Simulation summary

tetragonal Eu-Pb compound EuPb (space group P4/mmm) | r²SCAN | elastic constant C11 61.7 GPa | elastic constant C12 24.5 GPa | elastic constant C13 25.1 GPa | elastic constant C33 79.7 GPa | elastic constant C44 28.5 GPa | elastic constant C66 22.4 GPa
tetragonal cesium manganese phosphide (CsMnP) (space group P4/nmm) | r2SCAN+rVV10 | elastic constant C11 74.1 GPa | elastic constant C12 2.9 GPa | elastic constant C13 15.4 GPa | elastic constant C33 26.4 GPa | elastic constant C44 19.3 GPa | elastic constant C66 33.9 GPa
orthorhombic scandium orthoarsenate (ScAsO₄) (space group Cmcm) | r²SCAN | elastic constant C44 75.8 GPa | elastic constant C55 64.8 GPa | elastic constant C66 37.3 GPa
tetragonal silver gallium aluminum sulfide (AgGaAl₄S₈) (space group P4̄2m) | r²SCAN | elastic constant C11 73.6 GPa | elastic constant C12 46.9 GPa | elastic constant C13 28.4 GPa | elastic constant C33 54.9 GPa | elastic constant C44 19.3 GPa | elastic constant C66 51.5 GPa
hexagonal GeSi (space group P6̄m2) | r²SCAN | elastic constant C11 179 GPa | elastic constant C12 44.9 GPa | elastic constant C13 26.7 GPa | elastic constant C33 204 GPa | elastic constant C44 49.7 GPa
tetragonal La₇BiSb₂N₂ (space group I4/mmm) | r2SCAN+rVV10 | elastic constant C11 123 GPa | elastic constant C12 31.2 GPa | elastic constant C13 45.2 GPa | elastic constant C33 124 GPa | elastic constant C44 25.2 GPa | elastic constant C66 36.6 GPa
rhombohedral magnesium nickel arsenide (Mg₂Ni₃As) (space group R3̄m) | r²SCAN | elastic constant C11 222 GPa | elastic constant C12 74.0 GPa | elastic constant C13 80.7 GPa | elastic constant C33 278 GPa | elastic constant C44 61.5 GPa | elastic constant C14 9.8 GPa
Sc3Ti (space group P63/mmc) | r²SCAN | elastic constant C11 110 GPa | elastic constant C12 47.3 GPa | elastic constant C13 37.0 GPa | elastic constant C33 97.0 GPa | elastic constant C44 30.8 GPa
triclinic barium bismuth cobalt oxide (BaBiCoO₄) (space group P1̄) | r2SCAN+U | elastic constant C11 114 GPa | elastic constant C12 26.0 GPa | elastic constant C13 15.0 GPa | elastic constant C22 75.3 GPa | elastic constant C23 18.7 GPa | elastic constant C33 30.2 GPa
blossite (copper(II) pyrovanadate) | r²SCAN | elastic constant C11 68.5 GPa | elastic constant C12 65.4 GPa | elastic constant C13 79.6 GPa | elastic constant C22 111 GPa | elastic constant C23 82.0 GPa | elastic constant C33 223 GPa
Hf2TiPd4P4 (space group Pm) | r²SCAN | elastic constant C44 75.9 GPa | elastic constant C55 63.5 GPa | elastic constant C66 86.5 GPa | elastic constant C15 4.7 GPa | elastic constant C25 -6.0 GPa | elastic constant C35 7.3 GPa
LaRhPdSn2 (space group P21/m) | r²SCAN | elastic constant C44 13.2 GPa | elastic constant C55 24.5 GPa | elastic constant C66 10.0 GPa | elastic constant C15 9.1 GPa | elastic constant C25 -6.7 GPa | elastic constant C35 -4.4 GPa
triclinic C₅H₁₄AsF₃O₂P₂ (space group P1̄) | r2SCAN+rVV10 | elastic constant C11 21.4 GPa | elastic constant C12 12.0 GPa | elastic constant C13 9.1 GPa | elastic constant C22 28.8 GPa | elastic constant C23 14.4 GPa | elastic constant C33 27.3 GPa
monoclinic strontium lanthanum bismuth oxide (Sr₂LaBiO₆) (space group P2₁/c) | r²SCAN | elastic constant C11 179 GPa | elastic constant C12 99.3 GPa | elastic constant C13 72.2 GPa | elastic constant C22 202 GPa | elastic constant C23 69.5 GPa | elastic constant C33 196 GPa
orthorhombic sodium indium bromide (NaInBr₄) (space group P2₁2₁2₁) | r2SCAN+rVV10 and r2SCAN | elastic constant C44 6.7 GPa | elastic constant C55 6.6 GPa | elastic constant C66 6.3 GPa
triclinic V₂O₃F₃ (space group P1) | r2SCAN+U | elastic constant C11 85.7 GPa | elastic constant C12 -33.5 GPa | elastic constant C13 27.4 GPa | elastic constant C22 85.6 GPa | elastic constant C23 26.4 GPa | elastic constant C33 144 GPa